{"formula": "F₄Mn₃O₂", "sg": "P4₂/mnm", "xc": "r2SCAN+U", "conventional cell volume [Å³]": 213.3, "number of formula units Z": 2}
{"formula": "cesium yttrium thallium telluride (CsY₂TlTe₄)", "sg": "P6̄m2", "xc": "MACE-MPA-0 (machine-learned potential)", "conventional cell volume [Å³]": 304.0, "number of formula units Z": 1}
{"formula": "zirconium cobalt silicide (ZrCoSi)", "sg": "P4/nmm", "xc": "MACE-MPA-0 (machine-learned potential)", "conventional cell volume [Å³]": 90.43, "number of formula units Z": 2}
{"formula": "barium magnesium gallium nitride (BaMg₂Ga₂N₄)", "sg": "Cm", "xc": "r2SCAN meta-GGA", "conventional cell volume [Å³]": 240.5, "number of atoms in the cell": 18, "volume per atom [Å³]": 13.36}
{"formula": "molybdenum aluminum carbide (Mo₂Al₂C)", "sg": "P6₃/mmc", "xc": "r2SCAN meta-GGA", "conventional cell volume (Z = 2) [Å³]": 145.2}
{"formula": "WOBr₄ (tungsten oxytetrabromide)", "sg": "I4", "xc": "optPBE-vdW", "conventional cell volume (12 atoms) [Å³]": 334.4}
{"formula": "potassium lanthanum hafnium oxide (KLaHf₂O₆)", "sg": "Amm2", "xc": "DFT (PBE)", "conventional cell volume (20 atoms) [Å³]": 282.0}
{"formula": "AsCuOPd", "sg": "P4/nmm", "xc": "r2SCAN meta-GGA", "conventional cell volume [Å³]": 131.8, "number of atoms in the cell": 8}
{"formula": "VOF", "sg": "P41212", "xc": "r2SCAN+rVV10", "conventional cell volume [Å³]": 129.7, "number of formula units Z": 4}
{"formula": "TiTaNiAl₅ intermetallic", "sg": "P2", "xc": "r2SCAN meta-GGA", "conventional cell volume (Z = 1) [Å³]": 120.2, "volume per atom [Å³]": 15.03}
{"formula": "C₁₅H₁₀F₃N₅O₂", "sg": "P1̄", "xc": "r2SCAN+rVV10", "conventional cell volume [Å³]": 696.5, "number of formula units Z": 2}
{"formula": "scandium titanium nitride (ScTi₄N₆)", "sg": "C2/m", "xc": "r2SCAN meta-GGA", "conventional cell volume (22 atoms) [Å³]": 229.7}
{"formula": "SrLaAg₂Ga₂ intermetallic", "sg": "P3̄m1", "xc": "HSE06 hybrid DFT", "remark": "doubtful: it relaxed to a cell whose proportions differ from the given one's by over 8%", "conventional cell volume [Å³]": 152.4, "number of formula units Z": 1}
{"formula": "hafnium tin oxide (HfSn₃O₈)", "sg": "P4̄m2", "xc": "MACE-MPA-0 (machine-learned potential)", "conventional cell volume [Å³]": 139.2, "number of atoms in the cell": 12}
{"formula": "Sc₂Zr₃Co₂ intermetallic", "sg": "P1̄", "xc": "PET-OMat-S (machine-learned potential)", "conventional cell volume (Z = 1) [Å³]": 137.5}
{"formula": "ScAgTe2", "sg": "R3m", "xc": "rev-vdW-DF2", "conventional cell volume (hexagonal axes) [Å³]": 345.0, "number of formula units Z": 3}